At the GGA-PBE level, cubic MgTi3N in Pm-3m, No. 221 shows a unit cell volume of 73.70 Å³, a number of atoms in the cell of 5 and a volume per atom of 14.74 Å³. At the PET-OMat-S (machine-learned potential) level, tetragonal SrAlGa3 in I-4m2, No. 119 shows a volume of the unit cell of 217.2 Å³ and a number of formula units Z of 2. According to r2SCAN meta-GGA, tetragonal Cs5Al4F17 in P4/mmm, No. 123 has a unit cell volume of 408.7 Å³ and a number of formula units Z of 1. According to r2SCAN meta-GGA, SiO2 in Imma has a unit-cell volume of 444.5 Å³ and a number of atoms in the cell of 24. According to r²SCAN50, cubic K2ZrWO6 in Fm-3m, No. 225 has a volume of the unit cell (Z = 4) of 507.2 Å³. At the r2SCAN meta-GGA level, hexagonal Re3N in P-6m2, No. 187 shows a unit cell volume of 48.84 Å³ and a number of atoms in the cell of 4. At the CHGNet 0.3.0 (machine-learned potential) level, cubic ordered Cd0.75Zn0.25S in P-43m, No. 215 shows a unit cell volume of 197.3 Å³ and a number of atoms in the cell of 8. According to GGA-PBEsol, orthorhombic MgNi5As2 in Immm, No. 71 has a cell volume (Z = 2) of 208.2 Å³.